Computed values

| formula | space group | functional | remark | magnetic moment [μB per formula unit] |
|---|---|---|---|---|
| La4AuBr5 | C2/m | r²SCAN+rVV10 | - | 0.00 |
| NaBi3O4(IO3)2 | P1 | DFT-PBE | - | 0.00 |
| NiRh4Ga3 | R-3m | DFT-r2SCAN | - | 1.53 |
| Ga2HfSe2S2 | R3m | DFT-r2SCAN | - | 0.00 |
| La3NbSi6O18 | P1 | DFT-r2SCAN | - | 2.00 |
| Tl2MnSiSe4 | I-42m | DFT-HSE06 | not the ground state | 5.00 |
| TcCd8Zn7Si16P32 | C2 | DFT-r2SCAN | - | 0.00 |
| LiBeP | Pnma | LAK | - | 0.00 |
| ZrTiCu2 | P4/mmm | DFT-PBEsol | - | 0.06 |
| Na3Al2(PO4)3 | C2/c | DFT-r2SCAN | - | 0.00 |
| Li4TeO5 | P-1 | DFT-HSE06 | - | 0.00 |
| ScZrCo2Si2 | Pmn21 | DFT-r2SCAN | - | 0.00 |
| RbKMgF4 | I4mm | PBE0 | - | 0.00 |
| Ba2PdGa | R3m | r²SCAN+rVV10 | the magnetic order is undecided | 0.75 |
| Tl2CuGaS3 | Cm | HSE06+D3 | - | 0.00 |
| TlTi2F7 | Cmmm | DFT-r2SCAN | - | 0.00 |
| Ti2NbMoSe8 | Cm | rVV10 | another spin order may be lower | 0.97 |
| Co4Pt | Immm | WC | another spin order may be lower | 7.13 |
| NaBa2InO4 | P4/mmm | DFT-r2SCAN | - | 0.00 |
| LaTa2O6 | P4/mmm | DFT-r2SCAN | - | 0.00 |
| CsTi5O8 | P1 | DFT-r2SCAN | - | 0.00 |
| TlTe2 | Immm | r²SCAN+rVV10 | - | 0.00 |
| Ca3Mg2O2N2 | R-3m | DFT-HSE06 | - | 0.00 |
| Ba3Np2O7 | I4/mmm | DFT-r2SCAN | - | 0.00 |
| La2Co2O7 | I-4 | r²SCAN+U | - | 0.00 |
| NpNi2Sn2 | I4/mmm | PBEsol+SOC | - | 0.00 |
| LaBeB5 | P4mm | r²SCAN+rVV10 | - | 0.00 |
| Mn3O2(TeO3)2 | C2/m | r²SCAN+U+rVV10 | the magnetic order is undecided | 3.00 |
| Cd2FeHgTe4 | Pmm2 | N12 | - | 0.00 |
| Rb3BiF6 | Fm-3m | DFT-PBE | - | 0.00 |
| Ca2VN3 | C2/c | DFT-r2SCAN | - | 0.00 |
| MnTc2N3 | P4/mmm | DFT-r2SCAN | - | 0.00 |